Simulation summary

SrAgGe (space group P63/mmc) / r2SCAN+rVV10 / net magnetic moment μ: 0.2 Bohr magnetons per atom
hexagonal Pb5Ge3O11 (space group P-6, hexagonal) / r2SCAN meta-GGA / net magnetic moment μ: 0.0 Bohr magnetons per atom
U3Zr2Ir15 (space group P4/mmm) / r2SCAN meta-GGA / net magnetic moment μ: 0.0 Bohr magnetons per atom
monoclinic Na2TiS3 (space group C2/m, monoclinic) / HSE06 hybrid DFT / net magnetic moment μ: 0.0 Bohr magnetons per atom
orthorhombic C2N2Se2 (space group P21212, orthorhombic) / r2SCAN+D4 / net magnetic moment μ: 0.0 Bohr magnetons per atom
cubic Mn3Co4Ge (space group Im-3m, cubic) / r2SCAN meta-GGA / net magnetic moment μ: 1.6 Bohr magnetons per atom
rhombohedral Ca4PdO6 (space group R-3c, rhombohedral) / r2SCAN meta-GGA / net magnetic moment μ: 0.0 Bohr magnetons per atom
tetragonal RbAlF4 (space group P4/mmm, tetragonal) / r2SCAN+rVV10 / net magnetic moment μ: 0.0 Bohr magnetons per atom
monoclinic YCu3O6 (space group C2/m, monoclinic) / r2SCAN meta-GGA / net magnetic moment μ: 0.0 Bohr magnetons per atom
triclinic AgCdVO4 (space group P1, triclinic) / r2SCAN meta-GGA / net magnetic moment μ: 0.0 Bohr magnetons per atom
rock-salt YN / HSE06 hybrid DFT / net magnetic moment μ: 0.0 Bohr magnetons per atom
rhombohedral Mn2Pd4BiSb (space group R-3m, rhombohedral) / DFT (PBE) / net magnetic moment μ: 1.1 Bohr magnetons per atom
trigonal BaBeTiO4 (space group P3, trigonal) / r2SCAN meta-GGA / net magnetic moment μ: 0.0 Bohr magnetons per atom
orthorhombic Cd2PoSe (space group Pmn21, orthorhombic) / r2SCAN meta-GGA / net magnetic moment μ: 0.0 Bohr magnetons per atom
tetragonal Tl2MgSiSe4 (space group P4/nbm, tetragonal) / r2SCAN+rVV10 / net magnetic moment μ: 0.0 Bohr magnetons per atom
hexagonal Tl6ZnS4 (space group P63mc, hexagonal) / r2SCAN+rVV10 / net magnetic moment μ: 0.0 Bohr magnetons per atom
hexagonal RuOs2Ir (space group P-6m2, hexagonal) / r2SCAN meta-GGA / net magnetic moment μ: 0.0 Bohr magnetons per atom
trigonal Pb2CuI5 (space group P3m1, trigonal) / r2SCAN+rVV10 / net magnetic moment μ: 0.0 Bohr magnetons per atom
YSiBr (space group P-3m1) / r2SCAN+rVV10 / net magnetic moment μ: 0.0 Bohr magnetons per atom
MnCoGa4 (space group P42/mmc) / r2SCAN meta-GGA / net magnetic moment μ: 0.3 Bohr magnetons per atom
orthorhombic LiCrTcO4 (space group Cmc21, orthorhombic) / r2SCAN+U / net magnetic moment μ: 0.0 Bohr magnetons per atom
Cs2RbCuS2 (space group P42/mnm) / r2SCAN+rVV10 / net magnetic moment μ: 0.0 Bohr magnetons per atom
Hf2Zr3Sb3Se (space group P63/mcm) / r2SCAN meta-GGA / net magnetic moment μ: 0.0 Bohr magnetons per atom
orthorhombic RbKCoO3 (space group Cmcm, orthorhombic) / r2SCAN+U / net magnetic moment μ: 0.0 Bohr magnetons per atom